- Mn3Pd12V (space group #123): r2SCAN meta-GGA ρ × λ (worst axis) 20.2 ×10⁻¹⁶ Ω m², current spin polarisation P 18 %
- Cs2IrO12Te3 (space group #12), evaluated at temperature T = 300 K: r2SCAN meta-GGA lattice thermal conductivity along the a axis 3.5 W m-1 K-1, κ_ph ∥ b 4.1 W m-1 K-1, κ_ph ∥ c 3.7 W m-1 K-1
- Pt10CoNi (space group P2/m): HSE06 hybrid DFT (remark: not the ground state) heat of formation -0.2 eV/atom
- PbRb2Te2 (space group #72), -0.75% equibiaxial strain in (001): r2SCAN meta-GGA cell volume per atom 47 Å3/atom
- K3LiO7P2 (space group #20): r2SCAN meta-GGA B/G ratio 1.74, speed of sound (longitudinal) 5.41 km/s, S-wave velocity V_S 3.09 km/s, mean sound velocity v_m 3.43 km/s, Debye temperature T_D 420 K, κ_min 1.1 W m-1 K-1
- NbNi5Pt6 (space group #65): r2SCAN meta-GGA number of 4d electrons per niobium atom in filled states 4.1, Nb 4d-band center vs. E_F (occupied states) -3.85 eV, number of 3d electrons per nickel atom in filled states 8.8, Ni 3d-band center vs. E_F (occupied states) -1.94 eV, number of 5d electrons per platinum atom in filled states 9.0, Pt 5d-band center vs. E_F (occupied states) -3.92 eV
- CuPtAsO6 (space group P-31c): r2SCAN meta-GGA calculated E_g 0.0 eV
- Cr3Si/Ga2AsP (001) stack: r2SCAN meta-GGA interfacial energy σ 2.18 J/m²
- BiCa3P (space group #62), n-type conduction: r2SCAN + SOC Seebeck coefficient (1e+18 cm⁻³ doping, 900 K) -635 μV/K, Seebeck coefficient (1e+19 cm⁻³ doping, 900 K) -446 μV/K, Seebeck coefficient (1e+20 cm⁻³ doping, 900 K) -257 μV/K, Seebeck coefficient (1e+21 cm⁻³ doping, 900 K) -109 μV/K
- Mg5N8Ta3 (space group #166): PBEsol+DMFT at 600 K, paramagnetic DFT+DMFT mass enhancement factor 1.05, electronic specific heat coefficient γ per formula unit from dynamical mean-field theory 6.6 mJ/(mol K²), DMFT instantaneous local magnetic moment 1.47 μB, DMFT persistent local moment 0.06 μB, gap in the paramagnetic DMFT spectral function 0.0 eV
- TaPd6Sn (space group P4/mmm): r2SCAN meta-GGA unscreened free-carrier plasma energy ħω_p 3.01 eV, fraction of incident sunlight absorbed by an opaque specimen 39 %, fraction of daylight transmitted by a 10-nm-thick film 12 %, hyperbolic spectral bandwidth Δ(ħω) 0.00 eV, average interband ε₂ between 800 and 2500 nm 36
- Ag4Br3Cl (space group Pmmn): r2SCAN+rVV10 NN Ag–Cl separation 2.56 angstrom, NN Ag–Br separation 2.66 angstrom